DFT results

BaSc₃N (space group Pm-3m)
functional: DFT-r2SCAN
volume of the conventional unit cell (Z = 1): 106.0 Å³

B2 TiRu (space group Pm-3m)
functional: DFT-PBEsol
cell volume V: 28.21 Å³
number of atoms in the cell: 2

Rh₆Pt₃B (space group P-31m)
functional: DFT-r2SCAN
unit-cell volume (Z = 1): 136.7 Å³

Ga₂AsSb (space group R3m)
functional: PET-MAD-S 1.6 (machine-learned potential)
cell volume V (hexagonal axes, 24 atoms): 619.9 Å³

Ti₂PdZn (space group P4/mmm)
functional: DFT-PBEsol
unit cell volume: 60.45 Å³
number of atoms in the cell: 4
volume per atom: 15.11 Å³

MgHfO₃ (space group R3c)
functional: DFT-PBE
cell volume (hexagonal axes): 353.0 Å³
number of formula units Z: 6
volume per atom: 11.77 Å³

MgGa2GeN4 (space group I-4)
functional: PET-MAD-S 1.6 (machine-learned potential)
conventional cell volume (16 atoms): 184.4 Å³

PbSi8C (space group R3m)
functional: DFT-r2SCAN
cell volume (hexagonal axes, Z = 3): 592.4 Å³